## Y2ScSbO7 (Imma)
r2SCAN results
αe: 2.23
Eb (electron polaron): 151 meV
polaron mass for electrons: 0.88 m_e
Frohlich coupling strength for holes: 3.47
h⁺ polaron binding energy: 239 meV
hole polaron effective mass: 3.2 m_e

## SmBi2O4I (P4/mmm)
r2SCAN results
αe: 1.26
Eb (electron polaron): 51 meV
polaron mass for electrons: 0.30 m_e
average LO phonon energy: 41 meV